Computed values

r2SCAN gives BaZrZn4 (P6/mmm) a wavelength of the dip in R(λ) of 700 nm and a dip reflectivity R_dip of 49 %.

r2SCAN predicts that ZrCu6Ga6 (Immm) has a wavelength of the dip in R(λ) of 480 nm and a dip reflectivity R_dip of 54 %.